r2SCAN+rVV10 shifted to the HSE06 gap gives ZnAl$_{2}$Te$_{4}$ (P$\bar{4}$2m) a calculated absorption onset energy minus bandgap of 0.35 eV, an optical absorption edge at 10 μm⁻¹ (direct transitions only) of 3.10 eV, a linear absorption coefficient (direct transitions, 589 nm) of 0.00 per μm and an ideal PCE at 0.5 μm absorber thickness (direct transitions only) of 10.3 %. r2SCAN shifted to the HSE06 gap predicts that Na$_{3}$Mg$_{2}$TcO$_{6}$ (C2/m) has a calculated absorption onset energy minus bandgap of 0.03 eV, an optical absorption edge at 10 μm⁻¹ (direct transitions only) of 1.67 eV and an ideal PCE at 0.5 μm absorber thickness (direct transitions only) of 19.8 %. r2SCAN shifted to the HSE06 gap + SOC gives RbIrTe2 (R-3m) a calculated absorption onset energy minus bandgap of 0.12 eV, an optical absorption edge at 10 μm⁻¹ (direct transitions only) of 1.88 eV, a linear absorption coefficient (direct transitions, 589 nm) of 21 per μm and an ideal PCE at 0.5 μm absorber thickness (direct transitions only) of 28.1 %. r2SCAN shifted to the HSE06 gap predicts that Rb$_{2}$TiMoN$_{4}$ (I$\bar{4}$) has a calculated absorption onset energy minus bandgap of 0.13 eV, an optical absorption edge at 10 μm⁻¹ (direct transitions only) of 2.73 eV, a linear absorption coefficient (direct transitions, 589 nm) of 0.00 per μm and an ideal PCE at 0.5 μm absorber thickness (direct transitions only) of 12.2 %. r2SCAN+rVV10 shifted to the HSE06 gap predicts that Mo$_{2}$Se$_{3}$S (P3m1) has a calculated absorption onset energy minus bandgap of 0.65 eV, an optical absorption edge at 10 μm⁻¹ (direct transitions only) of 1.99 eV, a linear absorption coefficient (direct transitions, 589 nm) of 14 per μm and an ideal PCE at 0.5 μm absorber thickness (direct transitions only) of 16.6 %. r2SCAN shifted to the HSE06 gap + SOC predicts that Cs2Pb2S3 (P21/c) has a calculated absorption onset energy minus bandgap of 0.63 eV, an optical absorption edge at 10 μm⁻¹ (direct transitions only) of 2.35 eV, a linear absorption coefficient (direct transitions, 589 nm) of 3.5 per μm and an ideal PCE at 0.5 μm absorber thickness (direct transitions only) of 14.4 %. r2SCAN shifted to the HSE06 gap predicts that Tl$_{2}$OsCl$_{2}$F$_{4}$ (C2/m) has a calculated absorption onset energy minus bandgap of 0.02 eV, an optical absorption edge at 10 μm⁻¹ (direct transitions only) of 3.16 eV, a linear absorption coefficient (direct transitions, 589 nm) of 2.0 per μm and an ideal PCE at 0.5 μm absorber thickness (direct transitions only) of 11.0 %. r2SCAN shifted to the HSE06 gap gives Ag2HF3 (P-1) a calculated absorption onset energy minus bandgap of 0.71 eV, an optical absorption edge at 10 μm⁻¹ (direct transitions only) of 5.03 eV, a linear absorption coefficient (direct transitions, 589 nm) of 0.00 per μm and an ideal PCE at 0.5 μm absorber thickness (direct transitions only) of 2.4 %. r2SCAN+rVV10 shifted to the HSE06 gap predicts that SnPo (R3m) has a calculated absorption onset energy minus bandgap of 0.03 eV, an optical absorption edge at 10 μm⁻¹ (direct transitions only) of 0.59 eV, a linear absorption coefficient (direct transitions, 589 nm) of 120 per μm and an ideal PCE at 0.5 μm absorber thickness (direct transitions only) of 1.2 %. r2SCAN+rVV10 shifted to the HSE06 gap gives Na$_{3}$TmBi$_{2}$Se$_{6}$ (C2/m) (remark: 4f levels left out) a calculated absorption onset energy minus bandgap of 0.54 eV, an optical absorption edge at 10 μm⁻¹ (direct transitions only) of 2.95 eV, a linear absorption coefficient (direct transitions, 589 nm) of 0.00 per μm and an ideal PCE at 0.5 μm absorber thickness (direct transitions only) of 5.7 %. r2SCAN+rVV10 shifted to the HSE06 gap gives YNaCs2Sb2 (Ibam, #72) a calculated absorption onset energy minus bandgap of 0.39 eV, an optical absorption edge at 10 μm⁻¹ (direct transitions only) of 2.26 eV, a linear absorption coefficient (direct transitions, 589 nm) of 0.39 per μm and an ideal PCE at 0.5 μm absorber thickness (direct transitions only) of 18.4 %. r2SCAN+U shifted to the HSE06 gap gives Mn2ScO4 (Imma) a calculated absorption onset energy minus bandgap of 0.15 eV, an optical absorption edge at 10 μm⁻¹ (direct transitions only) of 2.49 eV, a linear absorption coefficient (direct transitions, 589 nm) of 0.00 per μm and an ideal PCE at 0.5 μm absorber thickness (direct transitions only) of 14.0 %. r2SCAN+rVV10 shifted to the HSE06 gap gives C$_{13}$H$_{12}$F$_{3}$N$_{5}$ (P$\bar{1}$) a calculated absorption onset energy minus bandgap of 0.00 eV, an optical absorption edge at 10 μm⁻¹ (direct transitions only) of 3.54 eV, a linear absorption coefficient (direct transitions, 589 nm) of 0.00 per μm and an ideal PCE at 0.5 μm absorber thickness (direct transitions only) of 1.2 %. r2SCAN shifted to the HSE06 gap gives Gd$_{4}$ZrO$_{4}$Se$_{4}$ (C2/m) a calculated absorption onset energy minus bandgap of 0.10 eV, an optical absorption edge at 10 μm⁻¹ (direct transitions only) of 2.17 eV, a linear absorption coefficient (direct transitions, 589 nm) of 7.0 per μm and an ideal PCE at 0.5 μm absorber thickness (direct transitions only) of 23.5 %. r2SCAN shifted to the HSE06 gap predicts that Y$_{2}$O$_{2}$Te (Fddd) has a calculated absorption onset energy minus bandgap of 0.90 eV, an optical absorption edge at 10 μm⁻¹ (direct transitions only) of 4.00 eV, a linear absorption coefficient (direct transitions, 589 nm) of 0.00 per μm and an ideal PCE at 0.5 μm absorber thickness (direct transitions only) of 1.7 %. r2SCAN shifted to the HSE06 gap predicts that K$_{4}$(O$_{2}$)F$_{6}$ (P$\bar{1}$) has a calculated absorption onset energy minus bandgap of 0.05 eV, an optical absorption edge at 10 μm⁻¹ (direct transitions only) of 1.57 eV, a linear absorption coefficient (direct transitions, 589 nm) of 1.2 per μm and an ideal PCE at 0.5 μm absorber thickness (direct transitions only) of 25.2 %.